At the PET-OMat-S (machine-learned potential) level, TiMoNi2Al4 (Pmm2) shows a cell volume of 112.6 Å³ and a number of formula units Z of 1.
At the r2SCAN level, MgTi(BO3)2 (R-3) shows a cell volume (hexagonal axes) of 272.1 Å³ and a number of atoms in the cell of 30.
According to PBEsol, NiCuSn (P3m1) has a cell volume of 97.42 Å³ and a number of formula units Z of 2.
According to PBE0-1/3, CdHg2Zn2Te5 (R3m) has a cell volume (hexagonal axes) of 971.7 Å³, a number of atoms in the cell of 30 and a volume per atom of 32.39 Å³.
According to r2SCAN, KZn4Sb3O12 (R3) has a cell volume (hexagonal axes) of 754.2 Å³ and a number of atoms in the cell of 60.
According to CHGNet 0.3.0 (machine-learned potential), TiAl3-type VPt3 has a cell volume (Z = 2) of 120.0 Å³.
According to LAK, NbRu2Pt (P4/mmm) has a cell volume (Z = 1) of 61.29 Å³.
At the r2SCAN+U+rVV10 level, Tl3Mn2Cl2F5 (I4/mmm) shows a cell volume (Z = 2) of 444.7 Å³ and a volume per atom of 18.53 Å³.
According to r2SCAN, PtCd (P4/mmm) has a cell volume of 34.02 Å³ and a number of atoms in the cell of 2.
According to r2SCAN+D4, Sb2AsSe (Cm) has a cell volume (8 atoms) of 209.2 Å³ and a volume per atom of 26.15 Å³.
At the r2SCAN+U+rVV10 level, MoSeBr3 (P2/c) shows a cell volume (Z = 4) of 560.0 Å³.
According to PBEsol, face-centered cubic palladium has a cell volume (4 atoms) of 58.11 Å³ and a volume per atom of 14.53 Å³.
At the vdW-DF-cx level, LiZrIrPb (F-43m) shows a cell volume of 279.7 Å³ and a number of formula units Z of 4.
At the vdW-DF3-opt2 level, HfGaSe (P4/nmm) shows a cell volume (6 atoms) of 111.7 Å³ and a volume per atom of 18.62 Å³.
At the r2SCAN level, Hf3IrPdIn3 (P-6) shows a cell volume (8 atoms) of 159.0 Å³ and a volume per atom of 19.87 Å³.
At the HSE06 level, PbCl2-type barium bromide chloride (Pnma) shows a cell volume (12 atoms) of 380.6 Å³.